formula & symmetry & case & functional & remark & result \\
\hline
Y6Ge2BiTe3 & C2/m & - & r2SCAN+rVV10 & - & density of states at the Fermi energy 0.20 per eV per atom \\
CaSb₂Zn₂ & P3̄m1 & point defect Sb_{Zn}, under the most favorable growth conditions for the defect & r2SCAN+rVV10 with HSE06 band edges & further charges may be stable & defect formation energy at mid-gap 2.00 eV \\
Al₄PSb₃ & Amm2 & - & r2SCAN & - & lowest zone-center optical phonon frequency (negative if imaginary) 55.65 cm^-1; direction-averaged lattice contribution to the thermal conductivity at 300 K 30.57 W/mK; direction-averaged lattice contribution to the thermal conductivity at 300 K with every element isotopically pure 31.28 W/mK \\
BaCuNiSb₂ & I4̄m2 & - & r2SCAN & - & average Ba Bader charge 1.27 e; average Ni Bader charge -0.21 e; average Cu Bader charge -0.06 e; average Sb Bader charge -0.50 e \\
chalcostibite CuS₂Sb & Pnma & point defect Sᵢ, under the most favorable growth conditions for the defect & r2SCAN+rVV10 with HSE06 band edges & - & defect formation energy at mid-gap 2.19 eV \\
Mg₂PPd₅ & Pbam & - & r2SCAN & - & Pd 4d projected DOS at the Fermi level (states/eV per Pd atom) 0.27; P 3p projected DOS at the Fermi level (states/eV per P atom) 0.43 \\
Nb2Rh2GaSb & I-42d & - & r2SCAN & - & incompressibility 175 GPa \\
F₆SiSr & R3̄ & - & HSE06 & - & calculated direct band gap 10.10 eV \\
crystalline Nb₃YN₄/a-ZrO₂ interface, interfacial oxygen 4.5 nm⁻² & - & - & r2SCAN & a learned potential made the glass & Φm,vac (separated metal slab) 5.118 eV \\
Co₂NbSi₂ & I4/mmm & +2.4% equibiaxial strain in (100) & PBEsol & - & lowest zone-center optical phonon frequency (negative if imaginary) 141.4 cm^-1 \\
CrNi6Pt2 & C2/m & - & r2SCAN & - & Bader volume averaged over Cr sites 9.3 Å³; Bader volume averaged over Ni sites 10.8 Å³; Bader volume averaged over Pt sites 17.1 Å³ \\
CPb₂Sn & Ama2 & +1.5% equibiaxial strain in (001) & HSE06 & - & electronic DOS in a window of about ±0.2 eV centered on the Fermi energy 0.279 states/eV per atom \\